Calculated properties

## Hg2Zn2Te3Se (C2), temperature: 300, mass of: Hg, mass: 112.4
Boltzmann equation in r2SCAN+rVV10, with Hg's mass set to 112.4 results
share of κ_lat due to interband phonon tunnelling at 300 K (r2SCAN, Boltzmann equation, mass substitution on one element): 8.61 %
Γ_4ph/Γ_total of heat-carrying phonons at 300 K (r2SCAN, BTE, mass of one element changed): 27.6 %
Λ50 at 300 K (phonon BTE, r2SCAN, mass of one element changed): 35.2 nm
r2SCAN phonon thermal conductivity in the a direction at 300 K from Boltzmann transport theory with one element's mass artificially altered: 1.29 W/(m K)
κl,b (300 K, BTE, r2SCAN, mass substitution on one element): 1.23 W/(m K)
κph ∥ c (300 K, phonon BTE, DFT-r2SCAN, modified mass for one element): 1.41 W/(m K)

## Mg2GaNbO6 (R3), temperature: 300, mass of: Ga, mass: 27.0
Boltzmann equation in r2SCAN, with Ga's mass set to 27 results
share of κ_lat due to interband phonon tunnelling at 300 K (r2SCAN, Boltzmann equation, mass substitution on one element): 12.00 %
Γ_4ph/Γ_total of heat-carrying phonons at 300 K (r2SCAN, BTE, mass of one element changed): 8.0 %
Λ50 at 300 K (phonon BTE, r2SCAN, mass of one element changed): 31.3 nm
r2SCAN phonon thermal conductivity in the a direction at 300 K from Boltzmann transport theory with one element's mass artificially altered: 5.31 W/(m K)
κl,b (300 K, BTE, r2SCAN, mass substitution on one element): 5.31 W/(m K)
κph ∥ c (300 K, phonon BTE, DFT-r2SCAN, modified mass for one element): 4.94 W/(m K)